* HfMgO3 (R3c, no. 161): r2SCAN m_h* (Fröhlich model) 3.7 m_e, Fröhlich effective mass for electrons 0.80 m_e